Simulation summary

## SmOF (R-3m), F vacancy defect (VF), at the chemical potential limit most favorable to the defect
r²SCAN with HSE06 band edges results
remark: further charges may be stable
charge-state +1 formation energy (EF at the VB maximum): -4.26 eV
charge-state -1 formation energy (EF at the VB maximum): 5.91 eV